Calculated properties

Formula & Space group & System & Functional & Remark & Result \\
\hline
Zr4Si2CN & P-3m1 & -2.25% biaxial strain in the (0001) plane, other dimensions held & DFT-PBEsol & - & lowest ω_opt(Γ) (< 0 if imaginary) 91.85 cm⁻¹ \\
Ni3Ga2Te2 & R-3m & - & DFT-r2SCAN & - & per-atom electron population of the occupied Ni(3d) states 8.9; occupied Ni 3d band center relative to the Fermi level -1.83 eV; per-atom electron population of the occupied Ga(4s) states 1.6; occupied Ga 4s band center relative to the Fermi level -5.51 eV; per-atom electron population of the occupied Ga(4p) states 1.8; per-atom electron population of the occupied Te(5s) states 1.8 \\
Mn7Si2B6 & #59 & (1 1 2) facet & DFT-r2SCAN & - & surface energy 2.17 J/m² \\
Al2InP3 & #9 & In_Al, site 4a at 0.0 0.25 0.5, in the growth that favours it most & r²SCAN with HSE06 band edges & - & formation energy E_f of the defect with charge 0 for a Fermi level at the top of the valence band 0.07 eV \\
C2/m AlNbO4(20-1) on P3121 Te(10-10) & - & - & r²SCAN+rVV10 & - & work of interfacial separation 0.26 J/m²; d_min (film–substrate) 3.11 Å; interface dipole (ID) 0.53 eV \\
Nb2AuTe4 & #12 & - & r²SCAN+rVV10 & - & ħω_p (intraband, unscreened) 2.84 eV; minimum unscreened plasma energy over polarizations 2.41 eV; position of the lowest plasmon resonance 17.92 eV; solar absorptance αs (opaque) 54 %; visible light transmittance of a 10 nm film 28 %; hyperbolic spectral bandwidth Δ(ħω) 0.00 eV \\
K2PbVCl8 & P2/m & - & r²SCAN+U+rVV10 & - & electron effective mass for density of states calculations 3.6 m_0; effective density of states in the conduction band at 300 K 1.7e+20 per cm³; energy separation to the next conduction band of the same spin 0.03 eV; valence-band hole effective mass 1.8 m_0; hole DOS effective mass 3.5 m_0; 300 K effective density of valence-band states NV 1.7e+20 per cm³ \\
C40 WSi2 & - & - & DFT-HSE06 & - & theoretical minimum direct energy gap 1.168 eV \\
IrZnAsO6 & #163 & - & DFT-r2SCAN & - & average phonon wavenumber 387 cm⁻¹; Debye temperature from the mean lattice vibrational frequency 743 K; maximum phonon gap 35 cm⁻¹; vibrational energy at 0 K 72.0 meV/atom; heat capacity per unit mass at constant volume and 298 K 0.384 J/(g K) \\
ZnCoGeO4 & P4122 & - & r²SCAN+U & - & average on-site force constant of Zn 162 N/m; average on-site force constant of Co 208 N/m; average on-site force constant of Ge 420 N/m; average on-site force constant of O 239 N/m \\
Zn2Pt3Sc2 & #12 & - & DFT-r2SCAN & - & single-crystal elastic constant C46 -3.5 GPa \\
Ti2MgSe4 & #12 & - & r²SCAN + SOC & - & orbital magnetic moment of titanium with spins along the b axis -0.013 Bohr magnetons \\
cubic ThO2 (110) on a tetragonal CuInS2 (110) substrate & - & - & r²SCAN+rVV10 with HSE06 band edges & - & valence band lineup (ThO2 measured from CuInS2) -2.78 eV; conduction band lineup (ThO2 measured from CuInS2) 2.06 eV \\
Hg2CuBSe2S2 & #5 & 1 + 1 superlattice & MACE-MPA-0+D3(BJ) (machine-learned potential) & - & Debye temperature from elastic wave velocities 186.1 K \\
Ga4RhSc5 & #123 & - & DFT-PBEsol & without LO-TO splitting & highest phonon wavenumber at q = 0 (without LO–TO splitting) 282 cm⁻¹ \\
Hg2SbBr & #51 & - & r²SCAN+rVV10 & - & E_form -0.22 eV/atom \\
Cu2CaGe2 & #139 & - & DFT-r2SCAN & - & Ca 3d PDOS at EF (states/eV/Ca atom) 0.23; Cu 3d PDOS at EF (states/eV/Cu atom) 0.13; Ge 4s PDOS at EF (states/eV/Ge atom) 0.038; Ge 4p PDOS at EF (states/eV/Ge atom) 0.39 \\
SnMgCu2Te4 & #82 & electron transport & HSE06 + SOC & - & (PF/τ)_max (300 K) 4.9 ×10¹⁰ W/(m K² s); (PF/τ)_max (600 K) 15 ×10¹⁰ W/(m K² s); (PF/τ)_max (900 K) 29 ×10¹⁰ W/(m K² s) \\
LiPbSeF & #129 & - & DFT (LDA) & - & theoretical minimum direct energy gap 1.273 eV \\
Al3CuY3Ge2 & #157 & V_Al^{0}, 27-atom cell & DFT-HSE06 & - & N(E) within ~0.4 eV of EF 0.356 states/eV per atom \\
NbOF3 & #39 & at 300 K & r²SCAN+rVV10 & - & a-axis phonon thermal conductivity κph 4.4 W/(m K); κL along b 1.5 W/(m K); lattice thermal conductivity κl in the c direction 6.1 W/(m K) \\
Ca3CoC4 & C2/m & - & DFT-HSE06 & - & theoretical energy band gap 0.00 eV \\
MnTa3S8 & #166 & - & r²SCAN+rVV10 & - & N(E) within ~0.4 eV of EF 0.392 states/eV per atom; DOS spin polarization near EF 25.28 %; maximum zone-centre phonon frequency ω_max of the modelled cell 369.3 cm⁻¹; largest atomic spin magnetic moment 3.899 Bohr magnetons; energy of mixing ΔE_mix (reference states: MnS2 and TaS2, both in space group R-3m) -2.880 meV/atom \\
Zn2CuPt & #123 & - & DFT-r2SCAN & - & volume 13.4 Å³/atom \\